Calculated properties

dizirconium silicide (101)/hexagonal gallium nitride (10$\bar{1}$0)
functional: r2SCAN+rVV10
shortest interfacial contact distance: 2.09 Å
interfacial dipole shift: -0.95 eV

tantalum(110)/YCuO$_2$(10$\bar{1}$0)
functional: r2SCAN+rVV10
shortest interfacial contact distance: 2.06 Å
interfacial dipole shift: 1.94 eV

sodium bromide (100)/cubic carbon(100)
functional: r2SCAN+rVV10
shortest interfacial contact distance: 2.59 Å

dicobalt boride (101)/barium zinc oxysulfide (010)
functional: r2SCAN+rVV10
shortest interfacial contact distance: 2.23 Å
interfacial dipole shift: 0.56 eV